r2SCAN+rVV10 predicts that defect stannite ZnIn$_2$Se$_4$ in No. 121 (remark: without LO-TO splitting) has a highest zone-center phonon frequency of 228 cm-1. SG4 predicts that MgAg2SiTe4 in I-42m (-3% biaxial strain in the (100) plane, other dimensions held) (remark: without LO-TO splitting) has a highest zone-center phonon frequency of 370 cm-1. PBEsol gives HfFeGa$_5$ in No. 123 (remark: without LO-TO splitting) a highest zone-center phonon frequency of 303 cm-1. r²SCAN predicts that baddeleyite-type NbON in No. 14 (remark: without LO-TO splitting) has a highest zone-center phonon frequency of 809 cm-1. Stillinger-Weber (force field) predicts that CdHgZn$_2$S$_4$ in No. 111 (sheared by +5.4% between the [110] and [001] axes) (remark: without LO-TO splitting) has a highest zone-center phonon frequency of 455 cm-1. MACE-MPA-0 (machine-learned potential) gives LaIn$_2$BiSe$_4$ in No. 10 (remark: without LO-TO splitting) a highest zone-center phonon frequency of 154 cm-1. r²SCAN predicts that paracelsian-type SrGa$_2$Si$_2$O$_8$ (remark: without LO-TO splitting) has a highest zone-center phonon frequency of 1045 cm-1. HSE06 gives Nb$_3$Zn$_2$In in No. 123 (cell parameters taken from Hf$_3$Zn$_2$In) (remark: without LO-TO splitting) a highest zone-center phonon frequency of 199 cm-1. PBEsol gives LiCa$_2$NTe in No. 123 (remark: without LO-TO splitting) a highest zone-center phonon frequency of 390 cm-1. r2SCAN+rVV10 predicts that AuPS2 in Pm (remark: without LO-TO splitting) has a highest zone-center phonon frequency of 591 cm-1. r²SCAN predicts that MgRhF$_6$ in No. 149 (remark: without LO-TO splitting) has a highest zone-center phonon frequency of 614 cm-1. r²SCAN gives MgPtO3 in R3c (remark: without LO-TO splitting) a highest zone-center phonon frequency of 643 cm-1. PET-OMAD-S (machine-learned potential) predicts that WTi$_3$C$_4$ in No. 187 (remark: without LO-TO splitting) has a highest zone-center phonon frequency of 647 cm-1. MACE-MPA-0 (machine-learned potential) predicts that Pb$_2$SnZrO$_6$ in No. 123 (remark: without LO-TO splitting) has a highest zone-center phonon frequency of 710 cm-1. rVV10 predicts that C12Cl8AuN5O3 in C2 (remark: without LO-TO splitting) has a highest zone-center phonon frequency of 2226 cm-1. r²SCAN predicts that KCu$_3$S$_2$ in No. 12 (remark: without LO-TO splitting) has a highest zone-center phonon frequency of 325 cm-1.